Within r2SCAN, the 197Au Mössbauer spectrum of MgAuZn4 (space group F-43m) is found to have an Au quadrupole splitting of 0.00 mm/s.